At the r2SCAN+rVV10 level, monoclinic Cs$_{2}$CrNp$_{2}$S$_{6}$ (C2/m, No. 12) shows a cohesive energy of 4.69 eV/atom and a density of 5.08 g/cm³.

According to r2SCAN+rVV10, Cs2ThUS6 (Fm-3m) has a cohesive energy of 4.98 eV/atom, a density of 5.17 g/cm³ and a formation energy with spin-orbit coupling of -1.753 eV/atom.

At the r²SCAN level, monoclinic Ba$_{2}$Sr$_{2}$Ca$_{5}$ (C2/m, No. 12) shows a cohesive energy of 1.95 eV/atom and a density of 2.35 g/cm³.

According to r2SCAN+rVV10, rhombohedral La$_{2}$RhSi (R3m, No. 160) has a cohesive energy of 5.52 eV/atom and a density of 5.84 g/cm³.

At the r2SCAN+rVV10 level, orthorhombic NpI$_{3}$Cl (Cmcm, No. 63) shows a cohesive energy of 3.45 eV/atom, a density of 5.26 g/cm³ and a formation energy with spin-orbit coupling of -1.325 eV/atom.

At the r²SCAN level, rhombohedral Ba$_{3}$Ca$_{2}$ (R3c, No. 161) shows a cohesive energy of 1.99 eV/atom and a density of 2.81 g/cm³.

At the AFQMC level, CsAsH (P-1) shows a cohesive energy of 2.413 eV/atom.

At the r²SCAN level, 51R-carborundum shows a cohesive energy of 6.44 eV/atom and a density of 3.22 g/cm³. Measurements on it find a density of 3.218 g/cm³ (51R, 300 K). Measurements on SiC (zincblende, F-43m) find a cohesive energy of 6.15 eV per atom.

According to r²SCAN, NiPd6Au (P4/mmm) has a cohesive energy of 4.10 eV/atom and a density of 12.53 g/cm³.

According to r2SCAN+rVV10, monoclinic Cs$_{3}$NpSb$_{2}$Te$_{6}$ (C2/m, No. 12) has a cohesive energy of 3.21 eV/atom, a density of 5.73 g/cm³ and a formation energy with spin-orbit coupling of -0.865 eV/atom.

According to r²SCAN, rhombohedral Ba$_{6}$PtS (R-3, No. 148) has a cohesive energy of 3.42 eV/atom, a density of 4.30 g/cm³ and a formation energy with spin-orbit coupling of -0.798 eV/atom.

At the r2SCAN+rVV10 level, hexagonal CeScH$_{2}$Br$_{4}$ (P-6m2, No. 187) shows a cohesive energy of 3.96 eV/atom and a density of 4.81 g/cm³.

At the r²SCAN level, monoclinic Na$_{3}$Np$_{2}$TcN$_{6}$ (C2/m, No. 12) shows a cohesive energy of 4.74 eV/atom, a density of 7.52 g/cm³ and a formation energy with spin-orbit coupling of -0.866 eV/atom.

According to r²SCAN, tetragonal BaSr$_{2}$Zn (P4mm, No. 99) has a cohesive energy of 1.86 eV/atom and a density of 3.54 g/cm³.

According to r2SCAN+rVV10, FeVSe3 (P1) has a cohesive energy of 4.21 eV/atom and a density of 5.30 g/cm³.

At the AFQMC level, rhombohedral NaClF$_{2}$ (R-3m, No. 166) shows a cohesive energy of 2.747 eV/atom.

At the AFQMC level, BiSBr (P-1) shows a cohesive energy of 2.953 eV/atom.

At the AFQMC level, orthorhombic Al$_{2}$PSb (Pmc2$_{1}$, No. 26) shows a cohesive energy of 3.855 eV/atom.

At the r2SCAN+rVV10 level, K3Bi2NpTe6 (C2/m) shows a cohesive energy of 3.28 eV/atom, a density of 5.82 g/cm³ and a formation energy with spin-orbit coupling of -0.897 eV/atom.

At the r²SCAN level, tetragonal BaLa$_{2}$CoS$_{5}$ (I4/mcm, No. 140) shows a cohesive energy of 5.35 eV/atom and a density of 4.86 g/cm³.

According to r2SCAN+rVV10, monoclinic Na$_{2}$CePuSe$_{4}$ (P2/m, No. 10) has a cohesive energy of 4.50 eV/atom and a density of 5.76 g/cm³.

According to r2SCAN+rVV10, Y8CuAs3Te4 (R-3m) has a cohesive energy of 5.16 eV/atom, a density of 5.89 g/cm³ and a formation energy with spin-orbit coupling of -1.527 eV/atom.